Calculated properties

Formula & Space group & Functional & Result \\
\hline
Sc3CuZn2 & P4/mmm & r²SCAN & Sc-3d N(E$_{F}$) per eV per Sc atom 0.96; Cu-3d N(E$_{F}$) per eV per Cu atom 0.10; Zn-3d N(E$_{F}$) per eV per Zn atom 0.017 \\
CoPtGe & P2$_{1}$/m & r²SCAN & Co-3d N(E$_{F}$) per eV per Co atom 0.80; Pt-5d N(E$_{F}$) per eV per Pt atom 0.22; Ge-4s N(E$_{F}$) per eV per Ge atom 0.037; Ge-4p N(E$_{F}$) per eV per Ge atom 0.22 \\
Gd$_{2}$PtAl$_{4}$Ge$_{2}$ & I4/mmm & r²SCAN & Gd-5d N(E$_{F}$) per eV per Gd atom 0.62; Gd-4f N(E$_{F}$) per eV per Gd atom 0.073; Pt-5d N(E$_{F}$) per eV per Pt atom 0.099; Al-3p N(E$_{F}$) per eV per Al atom 0.15; Ge-4s N(E$_{F}$) per eV per Ge atom 0.016; Ge-4p N(E$_{F}$) per eV per Ge atom 0.27 \\
Ni$_{12}$Pd$_{2}$Ge$_{7}$ & P$\bar{6}$ & r²SCAN & Ni-3d N(E$_{F}$) per eV per Ni atom 0.35; Pd-4d N(E$_{F}$) per eV per Pd atom 0.16; Ge-4s N(E$_{F}$) per eV per Ge atom 0.054; Ge-4p N(E$_{F}$) per eV per Ge atom 0.21 \\
SrPd9Pt3 & C2/m & r²SCAN & Sr-4d N(E$_{F}$) per eV per Sr atom 0.13; Pd-4d N(E$_{F}$) per eV per Pd atom 1.12; Pt-5d N(E$_{F}$) per eV per Pt atom 1.32 \\
HfFe2Si2 & Pbcm & r²SCAN & Hf-5d N(E$_{F}$) per eV per Hf atom 0.63; Fe-3d N(E$_{F}$) per eV per Fe atom 0.69; Si-3p N(E$_{F}$) per eV per Si atom 0.13 \\
Ca2CoSn2 & C2/m & r²SCAN & Ca-3d N(E$_{F}$) per eV per Ca atom 0.28; Co-3d N(E$_{F}$) per eV per Co atom 0.73; Sn-5s N(E$_{F}$) per eV per Sn atom 0.019; Sn-5p N(E$_{F}$) per eV per Sn atom 0.39 \\
Ca$_{2}$Zn$_{3}$Ga$_{4}$Ge & P$\bar{4}$m2 & r²SCAN & Ca-3d N(E$_{F}$) per eV per Ca atom 0.22; Zn-3d N(E$_{F}$) per eV per Zn atom 0.009; Ga-4s N(E$_{F}$) per eV per Ga atom 0.028; Ga-4p N(E$_{F}$) per eV per Ga atom 0.25; Ge-4s N(E$_{F}$) per eV per Ge atom 0.061; Ge-4p N(E$_{F}$) per eV per Ge atom 0.16 \\
YbPtIn4 & Cmcm & r²SCAN & Yb-5d N(E$_{F}$) per eV per Yb atom 0.33; Yb-4f N(E$_{F}$) per eV per Yb atom 0.96; Pt-5d N(E$_{F}$) per eV per Pt atom 0.17; In-5s N(E$_{F}$) per eV per In atom 0.054; In-5p N(E$_{F}$) per eV per In atom 0.25 \\
Eu3CdO & Pm-3m & r²SCAN+rVV10 & Eu-5d N(E$_{F}$) per eV per Eu atom 0.75; Eu-4f N(E$_{F}$) per eV per Eu atom 1.06; Cd-4d N(E$_{F}$) per eV per Cd atom 0.011; O-2p N(E$_{F}$) per eV per O atom 0.042 \\
Ca$_{2}$LaRh$_{9}$ & R$\bar{3}$m & r²SCAN & Ca-3d N(E$_{F}$) per eV per Ca atom 0.15; La-5d N(E$_{F}$) per eV per La atom 0.31; La-4f N(E$_{F}$) per eV per La atom 0.049; Rh-4d N(E$_{F}$) per eV per Rh atom 1.08 \\
PaCoGeH & P-6m2 & r²SCAN & Pa-6d N(E$_{F}$) per eV per Pa atom 0.33; Pa-5f N(E$_{F}$) per eV per Pa atom 0.51; Co-3d N(E$_{F}$) per eV per Co atom 0.27; Ge-4s N(E$_{F}$) per eV per Ge atom 0.006; Ge-4p N(E$_{F}$) per eV per Ge atom 0.19; H-1s N(E$_{F}$) per eV per H atom 0.007 \\